[r²SCAN+rVV10+SOC] TiSiO4 [I41/a, no. 88]: unit cell volume (Z = 4) = 211.0 Å³
[r²SCAN+rVV10] Sc3SeS2 [Immm, no. 71]: unit cell volume (12 atoms) = 220.7 Å³
[DFT-PBEsol] Sn2Cu3PdCo2 [Fmmm, no. 69]: volume of the conventional unit cell (64 atoms) = 866.9 Å³
[PBEsol+D3(BJ)] Ag3K3P2 [R-3m, no. 166]: volume of the conventional unit cell (hexagonal axes, 24 atoms) = 574.5 Å³
[HSEsol] Mg2EuSb2 [P-3m1, no. 164]: volume of the unit cell (5 atoms) = 145.1 Å³
[r²SCAN+D3(BJ)] LiOH [P4/nmm, no. 129]: unit cell volume (6 atoms) = 50.01 Å³
[SevenNet-0 (machine-learned potential)] Fe2Ti4CN [P-3m1, no. 164]: unit cell volume (8 atoms) = 96.17 Å³, volume per atom = 12.02 Å³
[DFT-PBEsol] In2GeO [R-3m, no. 166]: cell volume (hexagonal axes) = 452.9 Å³, number of formula units Z = 6
[MACE-MPA-0 (machine-learned potential)] Al3Cu3Ir2NiHf3 [Imm2, no. 44]: unit cell volume (24 atoms) = 363.0 Å³
[rev-vdW-DF2] AlInGe2 [P4/mmm, no. 123]: cell volume = 83.25 Å³, number of formula units Z = 1
[PET-MAD-S 1.6 (machine-learned potential)] HfCaH6 [C2/m, no. 12]: volume of the unit cell (16 atoms) = 130.6 Å³
[DFT (r2SCAN)] CSi5 [P-6m2, no. 187]: cell volume V = 200.1 Å³, number of atoms in the cell = 12, volume per atom = 16.68 Å³